First-principles data

r2SCAN gives Ca3Pd4As4 (Pmmm) a nearest neighbours (Pd–As) of 2.42 Å, a nearest neighbours (Ca–As) of 3.13 Å and a nearest neighbours (Ca–Pd) of 3.14 Å.
r²SCAN+rVV10 gives Cs2Na2ZnAs2 (R-3m) a mean Bader charge (Cs) of 0.67 e, a mean Bader charge (Na) of 0.81 e, a mean Bader charge (Zn) of 0.00 e and a mean Bader charge (As) of -1.48 e.
SevenNet-0 (machine-learned potential) predicts that Cu2HgSnSe2Te2 (Fmm2) (+1% uniaxial strain along [010]) (remark: without LO-TO splitting) has a highest zone-center phonon frequency of 176 cm-1.
r²SCAN+rVV10 predicts that the (401) surface of TlAg3In2S6 (C222) has a surface energy of 0.6 J/m2.
r2SCAN predicts that La3VSi6O18 (P1) has a volume of 14 Å³/atom.
r2SCAN predicts that MnNiSn (F-43m) has a volume of 17 Å³/atom.
r²SCAN+U+rVV10 gives Ni(NH3)4(NO2)2 (C2/m) a site moments (Ni) of 1.66 μB.
r2SCAN predicts that RbUO3Cl (P2_1/m) has an elastic constant (C46) of 2.4 GPa.
r²SCAN+rVV10 gives CsTlThCl6 (P-31c) an energy above hull of 89 meV/atom, a cohesive energy of 4.14 eV/atom, a density of 4.07 g/cm³ and a formation energy with spin-orbit coupling of -2.188 eV/atom.
r2SCAN predicts that a neutral bismuth vacancy defect in Bi7O5F11 (C2) (site 2a at 0 0 0, Bi-rich) has a formation energy of 6.0 eV.
r2SCAN gives Li3TbDy2Se6 (C2/m) a distance to the next valence band of 0.02 eV.
N12 predicts that YCrPd6 (P4/mmm) (remark: not the ground state) has a density of states within about 0.2 eV of the Fermi level of 0.955 states/eV per atom, a spin polarisation near the Fermi level of 45.34 % and a largest spin moment on one atom of 2.785 μB.
HSE06 predicts that Am2VO4 (I4/mmm) has a theoretical band gap of 0.7 eV.
BEEF-vdW predicts that a neutral magnesium antisite on the palladium site (site 1 of 3) in Ba2MgPd4In3 (P-4m2) (30-atom cell, from the pure elements) (remark: doubtful: it includes the strain energy of another functional's geometry) has a formation energy of 1.3 eV.
r²SCAN+rVV10 predicts that KIBr (I4/mmm) has a hole mass (in the ab plane) of 1.2 m_e and a hole mass (along c) of 18 m_e.
r²SCAN+rVV10 gives the (101) surface of ZrRhCu2 (Pmmn) a surface energy of 2.2 J/m2.
r2SCAN predicts that K2MgRuH6 (P-3m1) (at 300 K) has a lattice thermal conductivity of 6.6 W/(m K), an isotopically pure lattice thermal conductivity of 7.4 W/(m K), a lattice thermal conductivity in 100 nm grains of 4.9 W/(m K), a lattice thermal diffusivity of 4.3 mm²/s and an isochoric heat capacity of 1.51 MJ/(m³ K).
r²SCAN+U gives Sr16V12O39 (P-1) a formation energy of -3.0 eV/atom.
r2SCAN predicts that LiCaRhH6 (F-43m) has an electron density of states mass of 1.1 m_e, an effective density of conduction states at 300 K of 2.8e+19 per cm³, a distance to the next conduction band of 3.16 eV, a hole mass of 1.8 m_e, a hole density of states mass of 15 m_e and an effective density of valence states at 300 K of 1.4e+21 per cm³.
r2SCAN gives Sc2CS (P6_3/mmc) a reflectance (450 nm) of 37 %, a reflectance (550 nm) of 39 %, a reflectance (633 nm) of 39 % and a reflectance (650 nm) of 39 %.
r2SCAN predicts that Ag2BiGaS4 (Pmn21) has an energy above hull of 54 meV/atom, a cohesive energy of 3.26 eV/atom, a density of 5.38 g/cm³ and a formation energy with spin-orbit coupling of -0.387 eV/atom.
r²SCAN+rVV10 predicts that NaUS3 (P21/m) has an electron mass (along b) of 28 m_e and an electron mass (at 9° from [101]) of 38 m_e.
r²SCAN+rVV10 gives the (101) surface of TlBC4N4 (I41/a) a surface energy of 0.2 J/m2.
r2SCAN predicts that BaCa2F6 (C2/m) (at 300 K) has a lattice thermal conductivity of 1.7 W/(m K), an isotopically pure lattice thermal conductivity of 1.7 W/(m K), a lattice thermal conductivity in 100 nm grains of 1.4 W/(m K), a lattice thermal diffusivity of 0.87 mm²/s, an isochoric heat capacity of 1.92 MJ/(m³ K) and a heat capacity weighted anharmonic linewidth percent of frequency of 7.9.